Q: What does GGA-PBE give for Au4Al7Ga [P-43m]?
A: The conventional cell volume (12 atoms) is 223.7 Å³.

Task: estimate the vdW-DF-cx result for cubic CdSe [#216].
Answer: volume of the conventional unit cell (8 atoms) 225.7 Å³